DFT results

Within DFT-PBEsol, Ca2Cu2Zn15 (No. 166) is found to have a formation energy of -0.17 eV per atom. Nitrogen replacing tellurium in AgIn2SbTe2 (No. 36) (in the growth limit that most favours this defect) was studied in r²SCAN+rVV10 with HSE06 band edges, where its formation energy with Fermi level at valence band top (charge 0) equals 2.47 eV and its formation energy with Fermi level at valence band top (charge -1) equals 2.54 eV. Within r²SCAN+rVV10, C10H6Br6HgN2 (No. 12) is found to have an energy above hull of 281 meV/atom, a cohesive energy of 4.42 eV/atom, a density of 3.47 g/cm³ and a formation energy with spin-orbit coupling of -0.005 eV/atom. BaCeCu2Cl8 (No. 147) was studied in r²SCAN+rVV10, where its energy above hull equals 104 meV/atom, its cohesive energy equals 4.00 eV/atom and its density equals 3.78 g/cm³. Within HSE06 + spin-orbit coupling, conduction electrons in SrAs (No. 189) is found to have a highest power factor over relaxation time (300 K) of 10 ×10¹⁰ W/(m K² s), a highest power factor over relaxation time (600 K) of 35 ×10¹⁰ W/(m K² s) and a highest power factor over relaxation time (900 K) of 66 ×10¹⁰ W/(m K² s). An oxygen monovacancy in hexagonal germania was studied in DFT-HSE06, where its net spin moment (charge +2) equals 0 μB and its net spin moment (charge 0) equals 0 μB. Within r²SCAN+rVV10, C2H6TeSBr4 (No. 2) is found to have a distance to the next valence band of 0.01 eV. Within r²SCAN+rVV10 and r²SCAN, BaLaAuSeS2 (No. 63) is found to have a strongest infrared line of 160 cm-1, a strongest infrared line's intensity of 452 km/mol, a total infrared intensity of 1865 km/mol and a highest polar longitudinal frequency of 264 cm-1. Copper replacing germanium in BaGa2Ge2 (No. 164) (Cu doping level: 8.33%) was studied in DFT-PBEsol, where its density of states within about 0.4 eV of the Fermi level equals 0.316 states/eV per atom. Within r²SCAN+U, Sr2NiFeO6 (No. 225) is found to have a highest NQR line (O) of 2.74 MHz. Within r²SCAN shifted to the HSE06 gap, MgNb3O8 (No. 8) is found to have a refractive index at 589 nm (at 3° from b) of 1.02, a refractive index at 589 nm (at 8° from a) of 1.07 and a refractive index at 589 nm (nearly perpendicular to the ab plane) of 2.14. ordered ZnSn0.5Si0.5As2 (No. 82) was studied in DFT-r2SCAN, where its static dielectric constant equals 14.1. Within DFT-r2SCAN, Zn3(AsO4)2 (P21/c) is found to have a distance to the next valence band of 0.16 eV. EuRe2O8 (No. 164) was studied in r²SCAN+rVV10, where its nearest neighbours (Re–O) equals 1.71 Å and its nearest neighbours (Eu–O) equals 2.41 Å. LiSn2S4 (Fd-3m) was studied in r²SCAN+rVV10, where its magnetic moment equals 0.00 μB per atom. Within DFT-PBEsol, Nb3Mn5Co3Zn (P3m1) is found to have a formation energy of -0.18 eV per atom. Within DFT-r2SCAN, CuMn3Cr8S16 (R3m) is found to have a magnetisation of 0.87 T and a spin polarisation at Fermi level of 100 %. Hole carriers in Ag3SbS4 (No. 31) was studied in HSE06 + spin-orbit coupling, where its highest power factor over relaxation time (300 K) equals 10 ×10¹⁰ W/(m K² s), its highest power factor over relaxation time (600 K) equals 28 ×10¹⁰ W/(m K² s) and its highest power factor over relaxation time (900 K) equals 43 ×10¹⁰ W/(m K² s). Phosphorus replacing sulfur (site 2 of 4) in ordered In0.375Ga0.625Se0.5S0.5 (No. 1) (on 1 of 8 sublattice sites) was studied in PBE0, where its calculated widest gap near the Fermi level equals 0.877 eV and its calculated gap between filled and empty levels equals 0.000 eV. FrLiTe (No. 129) was studied in r²SCAN shifted to the HSE06 gap + spin-orbit coupling, where its calculated onset above band gap equals 0.17 eV, its onset of direct absorption at 10 per μm equals 3.36 eV, its direct absorption at 589 nm equals 0.00 per μm and its efficiency of an ideal solar cell 0.5 μm thick by direct absorption equals 10.7 %. Within DFT-r2SCAN, TiNb4C4 (No. 87) is found to have a nearest neighbours (Nb–C) of 2.08 Å and a nearest neighbours (Ti–C) of 2.18 Å. LaCe2Sn3Bi6 (No. 12) (uniaxially strained by +3% along [010]) was studied in HISS, where its calculated band gap equals 0.00 eV. Os4Ga12Al (No. 12) was studied in DFT-r2SCAN, where its magnetic moment equals 0.00 μB per atom. Ag2HgSnSe2S2 (No. 5) was studied in r²SCAN + spin-orbit coupling (remark: The undoped crystal's own electrons and holes change the coefficient by 10 μV/K or more up to 10¹⁸ per cm³ at 300 K, up to 10¹⁹ at 600 K and up to 10²⁰ at 900 K, and the second set's often at heavier doping and lower temperature too. Those values, of which some even have their sign reversed, hang on the gap, and on giving electrons and holes the same relaxation time. r2SCAN usually makes a gap too narrow. HSE06 gives these bands a gap of 0.74 eV), where its undoped conductivity over relaxation time (300 K) equals 0.027 ×10¹⁸ per Ω m s, its undoped conductivity over relaxation time (600 K) equals 0.51 ×10¹⁸ per Ω m s and its undoped conductivity over relaxation time (900 K) equals 1.6 ×10¹⁸ per Ω m s. CaMgSe2 (No. 166) was studied in DFT-r2SCAN, where its electron mass (in the ab plane) equals 0.46 m_e and its electron mass (along c) equals 0.44 m_e. LiZn5N4 (No. 111) was studied in DFT-r2SCAN, where its root-mean-square Fermi velocity equals 3.43 10⁵ m/s, its plasma frequency along a equals 3.10 eV, its plasma frequency along b equals 3.10 eV and its plasma frequency along c equals 2.98 eV. C14H14N4O4 (No. 2) was studied in r²SCAN+rVV10, where its elastic constant (C45) equals 9.9 GPa, its elastic constant (C46) equals -10.9 GPa and its elastic constant (C56) equals -17.8 GPa. Within DFT-r2SCAN, a (102) slab of TaVS6 (No. 6) is found to have a surface energy of 0.09 J/m². Within DFT-r2SCAN, anhydrite (CaSO4) (Cmcm) (at 600 K) is found to have an isotopically pure lattice thermal conductivity of 2.7 W/(m K) and an isochoric heat capacity of 2.80 MJ/(m³ K). Within DFT-r2SCAN, CsCaCuH4 (P21/m) is found to have a field gradient Vzz (Cs) of -7.81 ×10²¹ V/m², a field gradient's asymmetry (Cs) of 0.98, a quadrupole coupling size (Cs) of 0.648 MHz, a highest NQR line (Cs) of 0.124 MHz, a field gradient Vzz (Ca) of -1.46 ×10²¹ V/m² and a field gradient's asymmetry (Ca) of 0.21. ScIn3S6 (No. 146) was studied in DFT-r2SCAN, where its vibrational free energy (50 K) equals 36 meV/atom, its vibrational free energy (100 K) equals 32 meV/atom, its vibrational free energy (200 K) equals 15 meV/atom, its vibrational free energy (298 K) equals -12 meV/atom, its vibrational free energy (600 K) equals -139 meV/atom and its vibrational free energy (1000 K) equals -365 meV/atom. Within r²SCAN+rVV10 with HSE06 band edges, BaF2(110)/MgF2(110) is found to have a valence offset (film less substrate) of 0.961 eV and a conduction offset (film less substrate) of 0.165 eV.